Simulation summary

Task: estimate the r2SCAN+rVV10 result for glassy B<sub>58</sub>C<sub>8</sub>H<sub>5</sub>N<sub>29</sub> (density 2.771 g/cm³) (remark: a learned potential made the glass; this method failed its lab check; its conductivities tend to be low).
Answer: Allen-Feldman thermal conductivity (600 K) 2.77 W/(m K)

Task: estimate the r2SCAN+rVV10 result for glassy Si<sub>0.92</sub>Ca<sub>0.08</sub>O<sub>1.21</sub>N<sub>0.47</sub> (remark: a learned potential made the glass; this method failed its lab check; its conductivities tend to be low).
Answer: Allen-Feldman thermal conductivity (600 K) 1.17 W/(m K)

Task: estimate the r2SCAN+rVV10 result for glassy Se<sub>71</sub>Si<sub>29</sub> (remark: a learned potential made the glass; this method failed its lab check; its conductivities tend to be low).
Answer: Allen-Feldman thermal conductivity (600 K) 0.164 W/(m K)

Q: What does r2SCAN+rVV10 give for amorphous In5Se95 (remark: a learned potential made the glass; this method failed its lab check; its conductivities tend to be low)?
A: The Allen-Feldman thermal conductivity (100 K) is 0.122 W/(m K), the Allen-Feldman thermal conductivity (150 K) is 0.128 W/(m K), the Allen-Feldman thermal conductivity (200 K) is 0.130 W/(m K), the Allen-Feldman thermal conductivity (250 K) is 0.131 W/(m K), the Allen-Feldman thermal conductivity (400 K) is 0.132 W/(m K) and the Allen-Feldman thermal conductivity (500 K) is 0.133 W/(m K).

Q: What does r2SCAN+rVV10 give for glassy Ga<sub>2</sub>O<sub>3</sub>-SiO<sub>2</sub> (molar ratio 65.3:34.7) (remark: a learned potential made the glass; this method failed its lab check; its conductivities tend to be low)?
A: The Allen-Feldman thermal conductivity (100 K) is 0.430 W/(m K), the Allen-Feldman thermal conductivity (150 K) is 0.569 W/(m K), the Allen-Feldman thermal conductivity (200 K) is 0.658 W/(m K), the Allen-Feldman thermal conductivity (250 K) is 0.720 W/(m K), the Allen-Feldman thermal conductivity (400 K) is 0.819 W/(m K) and the Allen-Feldman thermal conductivity (500 K) is 0.850 W/(m K).

Task: estimate the r2SCAN+rVV10 result for glassy HfO<sub>2</sub>–BaO–La<sub>2</sub>O<sub>3</sub> (46 mol% HfO<sub>2</sub>, 39.1 mol% BaO, 14.9 mol% La<sub>2</sub>O<sub>3</sub>) (remark: a learned potential made the glass; this method failed its lab check; its conductivities tend to be low).
Answer: Allen-Feldman thermal conductivity (600 K) 0.675 W/(m K)

Q: What does r2SCAN+rVV10 give for amorphous Si48H28C18N6 at 1.951 g/cm³ (remark: a learned potential made the glass; the alloy has partly unmixed; this method failed its lab check; its conductivities tend to be low)?
A: The Allen-Feldman thermal conductivity (600 K) is 0.580 W/(m K).

Task: estimate the r2SCAN+rVV10 result for glassy Nb<sub>2</sub>O<sub>5</sub>–TiO<sub>2</sub>–Ta<sub>2</sub>O<sub>5</sub>–TeO<sub>2</sub> (10.9 mol% Nb<sub>2</sub>O<sub>5</sub>, 13.7 mol% TiO<sub>2</sub>, 3.4 mol% Ta<sub>2</sub>O<sub>5</sub>, 72 mol% TeO<sub>2</sub>) (remark: a learned potential made the glass; this method failed its lab check; its conductivities tend to be low).
Answer: Allen-Feldman thermal conductivity (600 K) 0.725 W/(m K)

Q: What does r2SCAN+rVV10 give for amorphous In85Zn15 oxide (remark: a learned potential made the glass; this method failed its lab check; its conductivities tend to be low)?
A: The Allen-Feldman thermal conductivity (100 K) is 0.449 W/(m K), the Allen-Feldman thermal conductivity (150 K) is 0.583 W/(m K), the Allen-Feldman thermal conductivity (200 K) is 0.675 W/(m K), the Allen-Feldman thermal conductivity (250 K) is 0.738 W/(m K), the Allen-Feldman thermal conductivity (400 K) is 0.831 W/(m K) and the Allen-Feldman thermal conductivity (500 K) is 0.858 W/(m K).

Task: estimate the r2SCAN+rVV10 result for glassy Ga<sub>2</sub>O<sub>3</sub>–Al<sub>2</sub>O<sub>3</sub>–SnO<sub>2</sub> (61.3 mol% Ga<sub>2</sub>O<sub>3</sub>, 27.4 mol% Al<sub>2</sub>O<sub>3</sub>, 11.3 mol% SnO<sub>2</sub>) (remark: a learned potential made the glass; this method failed its lab check; its conductivities tend to be low).
Answer: Allen-Feldman thermal conductivity (100 K) 0.479 W/(m K), Allen-Feldman thermal conductivity (150 K) 0.671 W/(m K), Allen-Feldman thermal conductivity (200 K) 0.806 W/(m K), Allen-Feldman thermal conductivity (250 K) 0.902 W/(m K), Allen-Feldman thermal conductivity (400 K) 1.06 W/(m K) and Allen-Feldman thermal conductivity (500 K) 1.11 W/(m K)

Task: estimate the r2SCAN+rVV10 result for glassy Se<sub>85</sub>Ge<sub>15</sub> (remark: a learned potential made the glass; this method failed its lab check; its conductivities tend to be low).
Answer: Allen-Feldman thermal conductivity (100 K) 0.120 W/(m K), Allen-Feldman thermal conductivity (150 K) 0.126 W/(m K), Allen-Feldman thermal conductivity (200 K) 0.129 W/(m K), Allen-Feldman thermal conductivity (250 K) 0.130 W/(m K), Allen-Feldman thermal conductivity (400 K) 0.132 W/(m K) and Allen-Feldman thermal conductivity (500 K) 0.132 W/(m K)

Task: estimate the r2SCAN+rVV10 result for melt-quenched amorphous SiLaOxNy (Si:La = 78:22, O:N = 65:35) (remark: a learned potential made the glass; this method failed its lab check; its conductivities tend to be low).
Answer: Allen-Feldman thermal conductivity (600 K) 0.950 W/(m K)